Zn2(AsO4)(OH) (P-1), electrons
functional: r2SCAN + spin-orbit coupling
Seebeck coefficient α for a doping density of 1e+18/cm³ at 300 K: -363 uV/K
Seebeck coefficient α for a doping density of 1e+19/cm³ at 300 K: -176 uV/K
Seebeck coefficient α for a doping density of 1e+20/cm³ at 300 K: -51 uV/K